Simulation summary

Cu3 Ni1 Ti2 (space group Fddd) by DFT (r2SCAN) -> number of electrons in occupied 3d states per Ti atom 3.0, centre of gravity of the occupied Ti 3d states with respect to the Fermi energy -2.05 eV, number of electrons in occupied 3d states per Ni atom 8.8, centre of gravity of the occupied Ni 3d states with respect to the Fermi energy -2.23 eV, number of electrons in occupied 3d states per Cu atom 9.7, centre of gravity of the occupied Cu 3d states with respect to the Fermi energy -3.58 eV
Cd2 Cu4 S2 Se6 Si1 Sn1 (space group Cm) by DFT (PBEsol) -> volume 22.2 Å³/atom
B2 Co2 Ta1 (space group I4/mmm) by r2SCAN+DMFT at 600 K with a fixed double counting -> DMFT magnetic-ion character of the band-edge states (lesser of the two edge values, 0 if there is no gap or a broad band defines it) 0.00 %, site-averaged persistent magnetic moment μ_Co in DMFT 0.07 Bohr magnetons
Fm-3m RbCl(100) on Fm-3m BaSe(100) by r2SCAN+rVV10 -> work of separation 0.546 J m-2, closest atomic contact across the interface 3.28 angstrom, interface dipole (ID) -0.482 eV